CaAlSn5 (space group No. 166)
functional: PET-MAD, harmonic, at constant volume, on a structure that the potential relaxed and DFT didn't
harmonic vibrational heat capacity at T = 298 K using a machine-learning force field (MLFF): 167.3 J/(mol K)

Ti2TaN2 (space group No. 64)
functional: PET-MAD, harmonic, at constant volume, on a structure that the potential relaxed and DFT didn't
harmonic vibrational heat capacity at T = 298 K using a machine-learning force field (MLFF): 96.5 J/(mol K)

Zr15ReO32 (space group No. 1)
functional: a learned potential, harmonic, at constant volume, on a structure that the potential relaxed and DFT didn't
harmonic vibrational heat capacity at T = 298 K using a machine-learning force field (MLFF): 888 J/(mol K)

NiZrSnO6 (space group No. 150)
functional: PET-MAD, harmonic, at constant volume, on a structure that the potential relaxed and DFT didn't
harmonic vibrational heat capacity at T = 298 K using a machine-learning force field (MLFF): 164.7 J/(mol K)

FeCd3In8Sn4As16 (space group No. 119)
functional: a learned potential, harmonic, at constant volume, without any electrons' part, on a structure that the potential relaxed and DFT didn't
harmonic vibrational heat capacity at T = 298 K using a machine-learning force field (MLFF): 755 J/(mol K)

Pb2La2O7 (space group Fd-3m)
functional: a learned potential, harmonic, at constant volume, on a structure that the potential relaxed and DFT didn't
harmonic vibrational heat capacity at T = 298 K using a machine-learning force field (MLFF): 226 J/(mol K)

NbSn2Bi (space group No. 5)
functional: a learned potential, harmonic, at constant volume, without any electrons' part, on a structure that the potential relaxed and DFT didn't
harmonic vibrational heat capacity at T = 298 K using a machine-learning force field (MLFF): 96.4 J/(mol K)

CsSb2S4 (space group No. 2)
functional: a learned potential, harmonic, at constant volume, without any electrons' part, on a structure that the potential relaxed and DFT didn't
harmonic vibrational heat capacity at T = 298 K using a machine-learning force field (MLFF): 162.4 J/(mol K)

OsB (osmium monoboride) (space group No. 187)
functional: a learned potential, harmonic, at constant volume, without any electrons' part, on a structure that the potential relaxed and DFT didn't
harmonic vibrational heat capacity at T = 298 K using a machine-learning force field (MLFF): 36.2 J/(mol K)

LaAsO4 (lanthanum orthoarsenate) (space group No. 88)
functional: a learned potential, harmonic, at constant volume, without any electrons' part, on a structure that the potential relaxed and DFT didn't
harmonic vibrational heat capacity at T = 298 K using a machine-learning force field (MLFF): 109.8 J/(mol K)

LaSc2N3 (space group No. 11)
functional: PET-MAD, harmonic, at constant volume, on a structure that the potential relaxed and DFT didn't
harmonic vibrational heat capacity at T = 298 K using a machine-learning force field (MLFF): 118.8 J/(mol K)

Sr6Mg2Cd12SnAs14 (space group No. 147), element: Sn
functional: a learned potential, harmonic, at constant volume, without any electrons' part, on a structure that the potential relaxed and DFT didn't
harmonic vibrational heat capacity at T = 298 K using a machine-learning force field (MLFF): 840 J/(mol K)